Calculated properties

We ran GGA-PBEsol on Ga4Al2P3N3 (space group C222) and found that its volume of the unit cell is 360.7 Å³ and its number of atoms in the cell is 24.